Computed values

Crystal; Space group; Theory; Result
orthorhombic Li₃Ca₄RhN₄; Cmmm, No. 65; r²SCAN; conventional cell volume (Z = 2) 374.4 Å³
cubic sodium oxide; Pn-3m, No. 224; WC; "conventional cell volume 124.9 Å³; number of atoms in the cell 6; volume per atom 20.81 Å³"
monoclinic GeCSe₄; C2, No. 5; GGA-PBE; "conventional cell volume 651.4 Å³; number of atoms in the cell 24; volume per atom 27.14 Å³"
2H-tin disulfide; P-3m1, No. 164; PET-OMAD-S+D3(BJ) (machine-learned potential); "conventional cell volume (3 atoms) 63.00 Å³; volume per atom 21.00 Å³"
hexagonal Hf₂TaAlC₂; P6₃/mmc, No. 194; r²SCAN; "conventional cell volume 174.4 Å³; number of formula units Z 2"
monoclinic SnPbHgO₂Cl₂; Cm, No. 8; MACE-MPA-0 (machine-learned potential); "conventional cell volume (Z = 2) 318.8 Å³; volume per atom 22.77 Å³"
Sr3Pd3GaSn2; Amm2; HSE06; "conventional cell volume 432.2 Å³; number of formula units Z 2; volume per atom 24.01 Å³"
monoclinic Sn₂CdSeTe₂; C2, No. 5; HSE03; conventional cell volume (12 atoms) 350.7 Å³
cubic ordered In₀.₂₅Ga₀.₇₅N; Pm-3m, No. 221; SevenNet-0 (machine-learned potential); "conventional cell volume 87.25 Å³; number of atoms in the cell 8"
monoclinic (C₄H₄N₂)(C₂I₂); C2/m, No. 12; rev-vdW-DF2; conventional cell volume (28 atoms) 439.3 Å³
chalcopyrite-type NaPN₂; -; r²SCAN+rVV10; "conventional cell volume 170.4 Å³; number of atoms in the cell 16"
Ti5NbBi2; I4/mmm; r²SCAN; "conventional cell volume 302.6 Å³; number of atoms in the cell 16"
cubic MoSi; Pm-3m, No. 221; TM; "conventional cell volume 27.68 Å³; number of atoms in the cell 2; volume per atom 13.84 Å³"
KTlPb2Br6; R3; PET-MAD-S 1.6 (machine-learned potential); "conventional cell volume (hexagonal axes) 1156 Å³; number of atoms in the cell 30"
trigonal Ru₆PtNi₂; P-3m1, No. 164; HSE06; "conventional cell volume (9 atoms) 117.2 Å³; volume per atom 13.02 Å³"
monoclinic barium bismuthate; C2/m, No. 12; PET-OMat-S (machine-learned potential); conventional cell volume (Z = 4) 344.9 Å³
trigonal In₂GaAsSb₂; P3m1, No. 156; PBE0-1/3+SOC; "conventional cell volume 362.6 Å³; number of formula units Z 2; volume per atom 30.21 Å³"
monoclinic magnesium metavanadate; C2/c, No. 15; GGA-PBEsol; conventional cell volume (36 atoms) 488.5 Å³
rhombohedral nickel stannate; R-3, No. 148; r²SCAN; "conventional cell volume (hexagonal axes) 332.7 Å³; number of formula units Z 6"
hexagonal Ba₂O(O₂); P-6m2, No. 187; r²SCAN; conventional cell volume (Z = 1) 97.95 Å³
tetragonal TiTaNbAl₅; P4/mmm, No. 123; GGA-PBEsol; "conventional cell volume 127.6 Å³; number of atoms in the cell 8; volume per atom 15.95 Å³"
monoclinic NbTiGa₆; C2/m, No. 12; GGA-PBE; "conventional cell volume 257.5 Å³; number of atoms in the cell 16"
tetragonal lead metastannate; P4mm, No. 99; GGA-PBEsol; conventional cell volume (5 atoms) 68.73 Å³
hexagonal BaSrH₃NO₆; P-6, No. 174; PBE+D3(BJ); "conventional cell volume 147.7 Å³; number of atoms in the cell 12"
orthorhombic SnPSe; Immm, No. 71; GGA-PBEsol; conventional cell volume (12 atoms) 292.4 Å³
triclinic IrPtPd₄Ge₈; P-1, No. 2; PET-OMat-S (machine-learned potential); "conventional cell volume 243.6 Å³; number of atoms in the cell 14"
In3Ga4AlSb8; Pm; r²SCAN; "conventional cell volume 501.2 Å³; number of formula units Z 1"
double perovskite Ba2CdWO6; Fm-3m; PBEsol+D3(BJ); conventional cell volume (Z = 4) 563.8 Å³
rhombohedral tellurium disulfide; R-3m, No. 166; r²SCAN+D3(BJ); "conventional cell volume (hexagonal axes, Z = 3) 222.9 Å³; volume per atom 24.77 Å³"
CaFeO3; P21/c; HSE06; "conventional cell volume 211.8 Å³; number of formula units Z 4; volume per atom 10.59 Å³"
WN2; P63/mmc; PET-OMat-S (machine-learned potential); "conventional cell volume 58.31 Å³; number of atoms in the cell 6"
Yb3AgHg2Ge3; Amm2; r²SCAN; "conventional cell volume 389.9 Å³; number of atoms in the cell 18"